{"compound": "cubic Rb2SiF6", "method": "HSE06", "magnetic moment per formula unit [μB]": 0.00}
{"compound": "half-Heusler ScPdBi", "method": "r²SCAN", "magnetic moment [μB/formula unit]": 0.00}
{"compound": "Sc4PS2", "space_group": "Cmcm, #63", "method": "r²SCAN", "total spin moment [μB per formula unit]": 0.00}
{"compound": "RbLiHg2F8", "space_group": "P-1", "method": "r²SCAN", "magnetic moment [μB per formula unit]": 0.00}
{"compound": "Tl2SnF6", "space_group": "P-3m1, #164", "method": "r2SCAN+rVV10", "total spin moment [μB/formula unit]": 0.00}
{"compound": "AlV3O6", "space_group": "R3, #146", "method": "PBEsol+SOC", "remark": "not the ground state", "total magnetic moment [μB/formula unit]": 6.0}
{"compound": "GeNF", "space_group": "R-3m, #166", "method": "r2SCAN+D4", "magnetic moment [μB/formula unit]": 0.00}
{"compound": "NaCd2InTe4", "space_group": "I-4", "method": "r2SCAN+rVV10", "total spin moment per formula unit [μB]": 0.00}
{"compound": "ZrTi2H4", "space_group": "Fd-3m, #227", "method": "r²SCAN", "magnetic moment [μB per formula unit]": 0.00}
{"compound": "Sc4Si3", "space_group": "Pnma, #62", "method": "r²SCAN", "magnetic moment [μB per formula unit]": 1.41}
{"compound": "CsPuSnSe3", "space_group": "P21/m", "method": "r2SCAN+rVV10", "magnetic moment per formula unit [μB]": 5.00}
{"compound": "BaMn(PO4)ClF", "space_group": "P2_1/c, #14", "method": "r2SCAN+U", "total spin moment [μB per formula unit]": 0.00}